DFT results

| crystal | symmetry | method | Cs-site Vzz [×10²¹ V/m²] | (Vxx − Vyy)/Vzz at the Cs site | magnitude of e²qQ/h at the Cs site [MHz] | frequency of the uppermost Cs NQR line [MHz] | H-site Vzz [×10²¹ V/m²] | (Vxx − Vyy)/Vzz at the H site |
|---|---|---|---|---|---|---|---|---|
| CsH2BrF8 | C2/m, no. 12 | r2SCAN meta-GGA | 6.79 | 0.73 | 0.563 | 0.114 | 3.59 | 0.00 |